First-principles data

At the r²SCAN+rVV10 level, Ta4CuAu2 in Cmmm, No. 65 (at the lattice parameters of Ta4CuNi2) shows a density of electronic states g(E) within roughly 0.2 eV on either side of the Fermi level of 0.582 states/eV per atom.